DFT results

* Al₅Co (space group I4/mcm, #140): r²SCAN with the coupling to phonons r2SCAN electronic specific heat coefficient γ, including any spin-orbit correction 4.30 mJ/(mol K²)